DFT results

[HSE06 hybrid DFT] Cs2K2HgBi2 (space group #166): calculated E_g^dir = 1.02 eV, calculated E_gap with SO coupling = 0.51 eV, calculated direct gap E_g,dir with spin-orbit coupling included = 0.51 eV